Calculated properties

TaCrCoPt (space group #10) / PBEsol+DMFT / electronic heat capacity coefficient γ 16.032 mJ/(mol K²)
La₃Ni₂Au₄ (space group #12) / r²SCAN / energy above hull 60 meV/atom / cohesive energy 4.53 eV/atom / states at Fermi level 0.72 per eV per atom / unenhanced Sommerfeld coefficient 15.30 mJ/(mol K²) / density 10.66 g/cm³ / formation energy with spin-orbit coupling -0.681 eV/atom
RuTa₂O₇F (space group #65) / r²SCAN / vibrational entropy (50 K) 11 J/(mol K) / vibrational entropy (100 K) 46 J/(mol K) / vibrational entropy (200 K) 130 J/(mol K) / vibrational entropy (298 K) 204 J/(mol K) / vibrational entropy (600 K) 365 J/(mol K) / vibrational entropy (1000 K) 498 J/(mol K)
Ba₂₁Al₄₀ (space group #157) / r²SCAN / energy above hull 0.0 meV/atom / cohesive energy 3.35 eV/atom / states at Fermi level 0.39 per eV per atom / unenhanced Sommerfeld coefficient 55.5 mJ/(mol K²) / density 3.91 g/cm³
Y₄IrAg (space group #216) / r²SCAN / energy above hull 12 meV/atom / cohesive energy 4.91 eV/atom / states at Fermi level 0.96 per eV per atom / unenhanced Sommerfeld coefficient 13.56 mJ/(mol K²) / density 7.05 g/cm³ / formation energy with spin-orbit coupling -0.490 eV/atom
ordered Mg₀.₈Zn₀.₂Pt₃ (space group #123) / r²SCAN / energy above hull 0.0 meV/atom / cohesive energy 5.25 eV/atom / states at Fermi level 0.93 per eV per atom / unenhanced Sommerfeld coefficient 8.80 mJ/(mol K²) / density 17.01 g/cm³ / formation energy with spin-orbit coupling -0.545 eV/atom
NbVFe₂ (110) (space group #123), slab thickness = 5.9 Å / PBEsol+DMFT / electronic heat capacity coefficient γ 27.256 mJ/(mol K²)
NiAg3Al3 (space group R3m) / PBEsol+DMFT / electronic heat capacity coefficient γ 6.475 mJ/(mol K²)